| Formula | Space group | System | Method | Remark | Result | observed |
|---|---|---|---|---|---|---|
| La2Au3GaAl4 | C222 | - | DFT-PBEsol | - | density of states within about 0.4 eV of the Fermi energy 0.456 states/eV per atom | - |
| MnVZr2 | R-3m | with the lattice vectors of Zr2VW | DFT-HSE06 | - | density of states within about 0.4 eV of the Fermi energy 0.624 states/eV per atom; spin polarization ratio near the Fermi energy -17.82 %; largest local spin magnetic moment μ_spin 4.398 μ_B | - |
| N12Nb5Ta3 | Pm | - | DFT-PBEsol | doubtful: the cells may differ in a second way, such as a distortion that only some of them made, so their differences needn't come from the stated change | density of states within about 0.4 eV of the Fermi energy 0.251 states/eV per atom; alloy formation enthalpy from the Pnma parent compounds Ta2N3 and Nb2N3 -3.691 meV/atom | - |
| MoNb5 | Cmmm | - | DFT-r2SCAN | - | density of states within about 0.4 eV of the Fermi energy 1.169 states/eV per atom; highest zone-center phonon frequency of the computed cell 233.2 1/cm | - |
| zinc-blende indium bismuthide | - | - | DFT-HSE06 | - | density of states within about 0.4 eV of the Fermi energy 0.063 states/eV per atom | - |
| Al9LaSr2 | R-3m | - | SCAN | - | density of states within about 0.4 eV of the Fermi energy 0.438 states/eV per atom | - |
| manganese mononitride (MnN) | I4/mmm | ε_biax = +1% in the (100) plane | DFT (LDA) | - | density of states within about 0.4 eV of the Fermi energy 0.729 states/eV per atom; largest local spin magnetic moment μ_spin 2.706 μ_B | unstrained MnN (θ, tetragonally distorted rocksalt, I4/mmm): ordered moment = 3.3 μB (for Mn, 298 K, neutron powder diffraction) |
| Ca2MgCu3Sn4 | C222 | - | DFT-PBEsol | - | density of states within about 0.4 eV of the Fermi energy 0.363 states/eV per atom | - |
| GaIr4MgZn2 | P4/mmm | - | GAM | - | density of states within about 0.4 eV of the Fermi energy 0.612 states/eV per atom | - |
| 4Hb-tantalum diselenide | - | Hf-on-Ta substitution (site 2 of 2), 1 out of 12 | rVV10 | - | density of states within about 0.4 eV of the Fermi energy 0.575 states/eV per atom | - |
| AlFe2Ge | Pm-3m | - | AM05 | - | density of states within about 0.4 eV of the Fermi energy 0.927 states/eV per atom | - |
| purple plague (AuAl2) | Fm-3m | Mg-on-Al substitution, x_Mg = 12.5% | DFT-r2SCAN | doubtful | density of states within about 0.4 eV of the Fermi energy 0.360 states/eV per atom | - |
| AlCu2Pt | I-4m2 | Ge-on-Al substitution, 1 out of 8 | DFT-PBEsol | - | density of states within about 0.4 eV of the Fermi energy 0.342 states/eV per atom | - |
| SrIrCd2 | Cm | - | BEEF-vdW | - | density of states within about 0.4 eV of the Fermi energy 0.525 states/eV per atom | - |
| Ba2SrY3Ag3In3 | Imm2 | - | HSE12 | - | density of states within about 0.4 eV of the Fermi energy 0.526 states/eV per atom | - |
| AgBa2Ca6Zn3 | I4mm | - | DFT-PBEsol | - | density of states within about 0.4 eV of the Fermi energy 0.864 states/eV per atom; Voigt–Reuss–Hill shear modulus 14.93 GPa; polycrystalline Young's modulus (Hill) 37.10 GPa; highest zone-center phonon frequency of the computed cell 183.8 1/cm; alloy formation enthalpy from the P4mm parent compounds BaCa3Zn2 and BaCa3Ag2 -0.331 meV/atom; ν (Hill average) 0.243 | - |
| Nb2Pd3Zn6Zr | Imm2 | - | vdW-DF-cx | - | density of states within about 0.4 eV of the Fermi energy 0.403 states/eV per atom | - |
| Co3Sc2Zr | P4/mmm | - | DFT-PBEsol | - | density of states within about 0.4 eV of the Fermi energy 0.638 states/eV per atom; spin polarization ratio near the Fermi energy 13.66 %; largest local spin magnetic moment μ_spin 0.596 μ_B | - |
| MoNTa | P4/nmm | Ca-on-Ta substitution, 1 out of 8 | WC | - | density of states within about 0.4 eV of the Fermi energy 0.291 states/eV per atom | - |
| Mn4PbSc4Si3 | I4mm | AFM stacking of FM (101) layers | DFT-PBEsol | - | density of states within about 0.4 eV of the Fermi energy 0.845 states/eV per atom; largest local spin magnetic moment μ_spin 0.914 μ_B; energy difference ΔE with respect to the ferromagnetically initialised state -0.43 meV per Mn atom | - |
| Pt4AuZn10 | C2/m | neutral Zn interstitial, 45-atom cell | DFT-HSE06 | - | density of states within about 0.4 eV of the Fermi energy 0.285 states/eV per atom | - |
| AuNi2Zn | P4/mmm | neutral Zn on the Au site, 32 atoms per supercell | DFT (LDA) | - | density of states within about 0.4 eV of the Fermi energy 1.125 states/eV per atom; spin polarization ratio near the Fermi energy -1.98 %; net μ_spin per cell 0.273 μ_B; largest local spin magnetic moment μ_spin 0.020 μ_B | - |
| HfSi2 | C2/c | - | r2SCAN+D3(BJ)-ATM+SOC | - | density of states within about 0.4 eV of the Fermi energy 0.243 states/eV per atom | - |
| MoSi2-type PdTi2 | - | vanadium-on-Ti substitution, 1 out of 18 | OFR2 | - | density of states within about 0.4 eV of the Fermi energy 0.793 states/eV per atom | - |